Calculated properties

Compound, Space group, Case, Theory, Remark, Result
rhombohedral MgCd₃Se₄, R3m, -, WC, -, computed electronic band gap 0.70 eV
monoclinic ZrTaTe₄, C2/m, -, r²SCAN+rVV10, -, reflectance dip wavelength 520 nm; reflectance R(λ_dip) 27 %
cubic WMo₂Cr, F4̄3m, -2.25% biaxial (001) strain at constant perpendicular cell length, MACE-MPA-0 (machine-learned potential), -, lowest zone-center optical phonon frequency (negative if imaginary) 201.4 1/cm
monoclinic KYCuBr₅, C2/c, -, r²SCAN+rVV10, -, mean Bader atomic volume of potassium 22.9 Å^3; mean Bader atomic volume of yttrium 14.8 Å^3; mean Bader atomic volume of copper 16.0 Å^3; mean Bader atomic volume of bromine 39.6 Å^3
orthorhombic BaAu₃GaAl, Cmcm, -, DFT (r2SCAN), -, energy width ΔE of the hyperbolic window 0.00 eV; mean imaginary dielectric constant ε₂ due to interband transitions at wavelengths of 800 to 2500 nm 30
tetragonal PdPt₅Cu₄, P4/mmm, -, DFT (r2SCAN), -, μ0M 0.028 T; P(EF) -9 %
CaMg3Ge2, C2/m, -, DFT (r2SCAN), -, mean imaginary dielectric constant ε₂ due to interband transitions at wavelengths of 800 to 2500 nm 18
CsYP2O7, P21/c, -, DFT (r2SCAN), -, ΔHf -2.92 eV/atom
SrPd2GeSi, I4mm, -, DFT (r2SCAN), -, principal component of the electric field gradient at the strontium site -1.57 ×10²¹ V/m²; EFG asymmetry (Sr) 0.00; magnitude of the Sr quadrupole coupling constant 11.6 MHz; highest-frequency Sr NQR line 1.93 MHz; principal component of the electric field gradient at the palladium site 2.49 ×10²¹ V/m²; EFG asymmetry (Pd) 0.01
tetragonal AgRuO₄, I4₁/a, -, DFT (r2SCAN), -, V/N 12.9 Å³ per atom
CuInS2, P3m1, -, DFT (r2SCAN), -, energy relative to the I4̄2d phase 83.84 meV atom⁻¹
Rb4PbBr6, R-3c, "Ga substituting for Pb, 1 in 4", hybrid DFT (HSE06), -, energy of substitution 1.33 eV
orthorhombic TlPrMo₂O₈, Pbcn, -, DFT (r2SCAN), -, principal component of the electric field gradient at the thallium site -5.20 ×10²¹ V/m²; EFG asymmetry (Tl) 0.86; principal component of the electric field gradient at the molybdenum site -8.31 ×10²¹ V/m²; EFG asymmetry (Mo) 0.41; magnitude of the Mo quadrupole coupling constant 4.42 MHz; highest-frequency Mo NQR line 1.29 MHz
bixbyite scandium oxide, -, complex formed by an interstitial H atom and Sc-site Si (Hᵢ–Si_Sc), PBE0, -, transition level ε(+2/0) measured from the VBM 4.11 eV; transition level ε(0/-2) measured from the VBM 5.84 eV
monoclinic Ru₄Bi₇Pb, Cm, -, DFT (r2SCAN), -, average bond length from Bi to its 6 closest atoms 3.002 angstrom; average bond length from Pb to its 6 closest atoms 3.030 angstrom
orthorhombic TiRu₃O₈, Immm, -, DFT (r2SCAN), the magnetic order is undecided, maximum magnetic moment on an individual atom 1.03 μB; μ0M 0.00 T; magnitude of the spin polarisation of the Fermi-level density of states 0.00 %